Computed values

formula; space group; theory; PDOS(EF) of lanthanum 5d orbitals per eV per atom of La; PDOS(EF) of lanthanum 4f orbitals per eV per atom of La; PDOS(EF) of cobalt 3d orbitals per eV per atom of Co; PDOS(EF) of copper 3d orbitals per eV per atom of Cu
La2CoCu; Amm2; r²SCAN; 0.82; 0.081; 0.39; 0.050